Computed values

Compound & Symmetry & Functional & Result \\
\hline
Co3Ga2In2 & R-3m & PBEsol & volume of the conventional unit cell (hexagonal axes, Z = 3) 307.1 Å³ \\
RaN (radium nitride) & C2/m & r2SCAN+rVV10 & unit cell volume 421.4 Å³; number of atoms in the cell 16 \\
Rb$_{3}$Na$_{2}$I$_{5}$ (rubidium sodium iodide) & Immm & r2SCAN & volume of the conventional unit cell 836.6 Å³; number of formula units Z 2 \\
Rb$_{2}$AgCaBr$_{6}$ (rubidium silver calcium bromide) & P4/mmm & r2SCAN+rVV10 & conventional cell volume (10 atoms) 330.7 Å³ \\